crystal; symmetry; method; remark; result
ScPdGe; P-62m; MS-PBEl; -; "unit cell volume 153.9 Å³; number of formula units Z 3"
BaSr2Cu6Al3; P-3m1; DFT (PBEsol); -; "unit-cell volume 254.0 Å³; number of formula units Z 1; volume per atom 21.17 Å³"
TiMo3C4; R-3m; r2SCAN meta-GGA; -; unit cell volume (hexagonal axes, 24 atoms) 246.0 Å³
MgSe2; P6_3/mmc; r2SCAN+D3(BJ); doubtful: the cell's symmetry or starting geometry may have kept it from a lower structure; cell volume (6 atoms) 134.5 Å³
Cu2ZnSiSSe3; Cm; r2SCAN meta-GGA; -; cell volume V (Z = 2) 324.1 Å³
marcasite-type FeSe2; Pnnm; r2SCAN+rVV10; -; "unit cell volume 97.62 Å³; number of formula units Z 2; volume per atom 16.27 Å³"
Sr2Au3In6; P-62m; r2SCAN meta-GGA; -; "unit cell volume 285.7 Å³; number of atoms in the cell 11; volume per atom 25.97 Å³"
HfNb2WO10; P4mm; r2SCAN meta-GGA; -; "volume of the unit cell 201.5 Å³; number of atoms in the cell 14; volume per atom 14.40 Å³"
BaPdZnIn; R3m; AM05; -; "unit cell volume (hexagonal axes, 12 atoms) 313.6 Å³; volume per atom 26.13 Å³"
CuHg2PCl2; Fdd2; HSE06 hybrid DFT; -; "unit cell volume 1352 Å³; number of atoms in the cell 48; volume per atom 28.16 Å³"
ZrRu2Si2; I4/mmm; PET-OMat-S (machine-learned potential); -; "unit cell volume (Z = 2) 157.0 Å³; volume per atom 15.70 Å³"
Sr7O(BO3)4; C2/c; r2SCAN meta-GGA; -; unit cell volume (Z = 4) 1318 Å³
ordered In0.4Ga0.6Sb; R3m; HSE06 hybrid DFT; -; volume of the conventional unit cell (hexagonal axes, 30 atoms) 941.3 Å³
Ag2InGaS4; I-4; r2SCAN meta-GGA; -; "unit-cell volume 368.6 Å³; number of formula units Z 2"
RbAuF6; R-3m; r2SCAN meta-GGA; -; "conventional cell volume (hexagonal axes, Z = 3) 395.2 Å³; volume per atom 16.46 Å³"
potassium hexafluoroosmate(V); R-3m; vdW-DF-C09; -; "cell volume V (hexagonal axes) 350.1 Å³; number of formula units Z 3"